DFT results

DFT (r2SCAN) run on In₄LaSr₂Ba (space group R3̄m) finished: Re εr at 633 nm wavelength = -8.9, absorptive part ε2 of the complex permittivity for 633 nm light = 21